Computed values

Task: estimate the r²SCAN result for Y2GaSi (P21/m) (remark: the magnetic order is undecided).
Answer: net magnetic moment 0.00 μB/formula unit

Task: estimate the r²SCAN result for In4 O9 Sc2 (P-3c1).
Answer: net magnetic moment 0.00 μB/formula unit

Task: estimate the LDA result for NiIBr (R3m) (remark: another spin order may be lower).
Answer: net magnetic moment 1.94 μB/formula unit

Task: estimate the HSE06 result for Sc3 Te5 Tl1 (C2/m).
Answer: net magnetic moment 0.00 μB/formula unit

Q: What does r²SCAN give for Cr1 Ge24 Ta11 (C222)?
A: The net magnetic moment is 2.45 μB/formula unit.

Q: What does r2SCAN+SOC give for B1 uranium arsenide (remark: doubtful: the cells may be in different spin or electronic states, so their differences needn't come from the stated change; another spin order may be lower)?
A: The net magnetic moment is 2.32 μB/formula unit.

Q: What does r2SCAN+rVV10 give for Ga2 S2 Te1 (Cc)?
A: The net magnetic moment is 0.00 μB/formula unit.

Task: estimate the rVV10 result for Hf2Co21B6 (Fm-3m).
Answer: net magnetic moment 19.31 μB/formula unit